DFT results

Q: What does r²SCAN+U give for MnInCrO4 in Imma?
A: The n(Cr 3d) per atom summed over filled states is 4.1, the Cr 3d-band center vs. VBM (occupied states) is -2.03 eV, the n(O 2p) per atom summed over filled states is 5.0 and the O 2p-band center vs. VBM (occupied states) is -3.23 eV.

Q: What does HSE give for Sr2BiSbO6 in R-3 (using the Ca2BiSbO6 cell parameters)?
A: The calculated E_gap is 3.42 eV.